Calculated properties

crystal	space group	theory	remark	electron effective mass [electron masses]
KNa2At3	I4/mmm	r²SCAN+rVV10	-	0.24
MnFeNb4O12	P21	r²SCAN+U	-	14.00
Cu2CaSiTe4	I-42m	r²SCAN	-	0.57
K3ErSb2O6	P-3m1	r²SCAN	-	0.77
C20H14F2	P21/c	r²SCAN+rVV10	-	3.90
ordered Ga0.2Al0.8As0.8P0.2	I-4m2	r²SCAN	doubtful	0.34
Na2SrOsO5	Immm	r²SCAN	-	1.10
Pb2OBrF	Cmme	r²SCAN	-	0.36